First-principles data

Ce3Pm4SmN8 in R-3m | r²SCAN | unit-cell volume (hexagonal axes) 786.2 Å³ | number of formula units Z 3
anatase-type ZrO2 | CHGNet 0.3.0 (machine-learned potential) | unit-cell volume 178.8 Å³ | number of atoms in the cell 12 | volume per atom 14.90 Å³
tetragonal MgRu2B2 in #127 | r2SCAN+SOC | unit-cell volume (Z = 2) 105.8 Å³ | volume per atom 10.58 Å³
orthorhombic Cs2LiBr3 in #47 | r2SCAN+rVV10 | unit-cell volume (12 atoms) 433.1 Å³ | volume per atom 36.09 Å³